LiRhIn2 (#225)
functional: CHGNet 0.3.0 (machine-learned potential)
conventional cell volume (16 atoms): 279.3 Å³